Calculated properties

* ScNaV2O7 (C2): r2SCAN-L cell volume 299.2 Å³, number of atoms in the cell 22, volume per atom 13.60 Å³
* Sr2P2O7 (C2/m, no. 12): DFT (PBEsol) conventional cell volume (Z = 2) 321.8 Å³
* Ba3Ca3IrPt2 (P-62m, no. 189): DFT (r2SCAN) unit cell volume 267.4 Å³, number of atoms in the cell 9
* L10 NiPt (P4/mmm): DFT (LDA) (remark: doubtful) volume of the unit cell (2 atoms) 24.85 Å³